Y3Ni8Al (space group #160)
functional: r2SCAN meta-GGA
Drude plasma frequency: 2.46 eV
rms electron group velocity at EF: 2.13 ×10⁵ m/s
product of electrical resistivity ρ and carrier mean free path λ: 18.4 ×10⁻¹⁶ Ω m²
lowest plasma frequency ωp: 2.11 eV
highest plasma frequency ωp in any direction: 2.61 eV
product of resistivity and electron mean free path along the most favourable axis: 16.7 ×10⁻¹⁶ Ω m²

K2NaVOF5 (space group #107)
functional: r²SCAN+U
G-modulus: 30 GPa
elastic modulus (E): 76 GPa

K2Cu2STe (space group #38)
functional: SCAN
volume: 31 Å³ per atom

LiNiZnGa (space group F-43m)
functional: r2SCAN meta-GGA
Ni 3d orbital occupancy per atom: 9.0
mean energy of the filled nickel 3d states measured from the Fermi level: -1.88 eV
Zn 3d orbital occupancy per atom: 10
mean energy of the filled zinc 3d states measured from the Fermi level: -7.48 eV
Ga 4s orbital occupancy per atom: 1.4
mean energy of the filled gallium 4s states measured from the Fermi level: -6.92 eV